First-principles data

copper(III) oxide (space group R-3c) by r2SCAN+U → shear modulus 97 GPa, Young's modulus 251 GPa